PBEsol gives LiCaPb2 (space group No. 216) a unit cell volume of 441.2 Å³, a number of atoms in the cell of 16 and a volume per atom of 27.57 Å³.
r²SCAN+rVV10 gives Rb3NaPb4 (space group Cmcm) a unit cell volume of 1292 Å³, a number of formula units Z of 4 and a volume per atom of 40.37 Å³.
MACE-MPA-0 (machine-learned potential) predicts that In3Ga3Sb2As4 (space group No. 6) has a unit cell volume of 345.4 Å³ and a number of atoms in the cell of 12.
r²SCAN predicts that CaZn2 (space group No. 194) has a unit cell volume of 233.6 Å³ and a number of atoms in the cell of 12.